Calculated properties

- hexagonal Hf₂GaC in P6₃/mmc: HSE06 volume of the unit cell 130.6 Å³, number of atoms in the cell 8